First-principles data

Q: What does DFT-PBEsol give for Co3GeTe4 (space group I-42m) (remark: another spin order may be lower)?
A: The magnetic moment is 0.57 μB per formula unit.

Q: What does DFT (r2SCAN) give for TaIr (space group I41/amd)?
A: The magnetic moment per formula unit is 0.00 μB.

Task: estimate the HSE06+D3 result for W4(N2H)(N3)23 (space group P1).
Answer: magnetic moment per formula unit 0.00 μB

Task: estimate the r2SCAN+rVV10 result for Co$_{4}$RuNi (space group #187) (remark: another spin order may be lower).
Answer: total magnetization 7.61 μB per formula unit